Computed values

Compound, Symmetry, Functional, Result
LaAgRb₂Cl₆, Fm3̄m, WC, volume of the unit cell 1261 Å³; number of atoms in the cell 40; volume per atom 31.53 Å³
Mn3GaN, Pm-3m, PET-OMat-S (machine-learned potential), unit cell volume (Z = 1) 53.92 Å³
InRhLa, P6̄2m, DFT (r2SCAN), unit cell volume 209.2 Å³; number of formula units Z 3
C49 ZrSi₂, -, DFT-PBEsol, cell volume 196.0 Å³; number of formula units Z 4
L12 GaPt₃, Pm3̄m, SCAN, unit cell volume 57.55 Å³; number of atoms in the cell 4; volume per atom 14.39 Å³
Th₂MnCoC₂H₂, P4₂/mnm, DFT (r2SCAN), unit cell volume 207.8 Å³; number of formula units Z 2
CdPdYGe₂, F222, optPBE-vdW, unit cell volume 402.6 Å³; number of formula units Z 4
KCu2NbS4, P2, r2SCAN+rVV10, conventional cell volume (Z = 1) 195.3 Å³; volume per atom 24.41 Å³
PbMgAg₂Pt₂, Imm2, DFT (LDA), unit cell volume (Z = 2) 217.5 Å³
AgPdHf, I4mm, optPBE-vdW, volume of the conventional unit cell (6 atoms) 108.1 Å³
ThBaF₆, P1̄, DFT (r2SCAN), volume of the conventional unit cell (32 atoms) 519.7 Å³; volume per atom 16.24 Å³
NbHfN₂, Pmmn, DFT-PBEsol, unit cell volume (8 atoms) 87.81 Å³; volume per atom 10.98 Å³